DFT results

crystal & symmetry & functional & remark & result \\
\hline
Mg$_{2}$PBr & Pna2$_{1}$ & r2SCAN+rVV10 & - & unit cell volume (16 atoms) 426.2 Å³ \\
ScLuAl$_{2}$O$_{6}$ & I$\bar{4}$2m & DFT-r2SCAN & - & volume of the conventional unit cell (Z = 2) 191.7 Å³ \\
Co$_{2}$FeSb$_{3}$O$_{12}$ & P2$_{1}$2$_{1}$2 & r2SCAN+U & - & unit cell volume (36 atoms) 389.5 Å³ \\
Pd4CuSn & C2/m & PET-MAD-S 1.6 (machine-learned potential) & - & volume of the unit cell (12 atoms) 183.9 Å³ \\
Sr$_{2}$ScTaO$_{6}$ & Pmm2 & DFT-PBE & - & unit-cell volume (10 atoms) 136.8 Å³ \\
As$_{2}$Te$_{2}$Se & R3m & PBE+D4 & - & unit cell volume (hexagonal axes) 379.3 Å³; number of formula units Z 3 \\
GaAlN$_{2}$ & P3m1 & SCAN & - & unit cell volume 44.24 Å³; number of formula units Z 1 \\
Cu$_{2}$NiPbO$_{4}$ & P2/m & DFT-PBEsol & not the ground state & unit cell volume (Z = 1) 103.4 Å³ \\
YSc$_{2}$GaN$_{4}$ & I4/mmm & r2SCAN+D3(BJ) & - & unit cell volume (16 atoms) 187.8 Å³ \\
MoCr$_{2}$Al & Fm$\bar{3}$m & AM05 & - & unit cell volume (Z = 4) 211.3 Å³ \\
H3PO4 & P21/c & HSE06+D3 & - & cell volume 315.2 Å³; number of formula units Z 4 \\
1T-NbSe$_{2}$ & - & rev-vdW-DF2 & - & cell volume 65.80 Å³; number of formula units Z 1 \\
Cu5Au6In & P2/m & DFT-r2SCAN & - & unit cell volume (12 atoms) 184.0 Å³ \\
marcasite-type RuAs$_{2}$ & - & HSEsol & - & cell volume V (Z = 2) 97.08 Å³ \\
Co$_{2}$NiPd & P2$_{1}$/m & PET-OMat-S (machine-learned potential) & - & cell volume V (Z = 2) 96.81 Å³ \\
Be$_{3}$SnTe$_{4}$ & Pm & r2SCAN+rVV10 & - & unit cell volume 204.3 Å³; number of formula units Z 1; volume per atom 25.54 Å³ \\
CoPdPt & I4mm & MACE-MPA-0 (machine-learned potential) & - & volume of the unit cell (6 atoms) 85.17 Å³; volume per atom 14.20 Å³ \\
BP & P4$_{2}$/mnm & DFT-r2SCAN & - & cell volume V 98.53 Å³; number of atoms in the cell 8 \\
CsIrSe$_{2}$ & P6$_{3}$/mmc & B3LYP & - & unit-cell volume (Z = 2) 215.0 Å³ \\
LuHfAs$_{2}$ & P$\bar{4}$m2 & DFT-r2SCAN & - & unit cell volume 114.9 Å³; number of formula units Z 1; volume per atom 28.72 Å³ \\
Ir3CuAl4 & P4/mmm & DFT-PBEsol & - & conventional cell volume (8 atoms) 105.9 Å³ \\
V$_{10}$InGa & C2/m & r2SCAN+D3(BJ) & - & conventional cell volume 328.3 Å³; number of formula units Z 2 \\
AgAuSn$_{2}$ & P$\bar{3}$m1 & DFT-PBE & - & cell volume V (4 atoms) 95.65 Å³ \\
Cd5Pb3Te8 & Cm & PET-MAD-S 1.6 (machine-learned potential) & - & unit cell volume 1151 Å³; number of atoms in the cell 32 \\
PdAgZn4 & C2/m & DFT-r2SCAN & - & volume of the unit cell (12 atoms) 173.6 Å³ \\
Ba$_{4}$Ni$_{3}$H$_{12}$ & Im$\bar{3}$m & DFT-PBEsol & - & cell volume (38 atoms) 450.3 Å³; volume per atom 11.85 Å³ \\
SrLaAu$_{2}$P$_{2}$ & P$\bar{3}$m1 & DFT-HSE06 & - & unit cell volume 136.5 Å³; number of atoms in the cell 6 \\
PdAs$_{2}$ & Pa$\bar{3}$ & DFT-r2SCAN & - & cell volume V (Z = 4) 219.2 Å³ \\
RuVO$_{4}$ & P2$_{1}$/c & DFT-r2SCAN & - & volume of the conventional unit cell 241.2 Å³; number of atoms in the cell 24 \\
InAlGe$_{2}$ & P4/mmm & PET-OMAD-S (machine-learned potential) & doubtful: it relaxed to a cell whose proportions differ from the given one's by over 8% & volume of the conventional unit cell 78.74 Å³; number of formula units Z 1; volume per atom 19.68 Å³ \\
KSrCaBiO$_{5}$ & Imm2 & MACE-MPA-0 (machine-learned potential) & - & unit cell volume (Z = 2) 305.5 Å³ \\
CeSc$_{4}$GaAl$_{4}$ & R$\bar{3}$m & DFT-r2SCAN & - & volume of the unit cell (hexagonal axes) 610.8 Å³; number of atoms in the cell 30 \\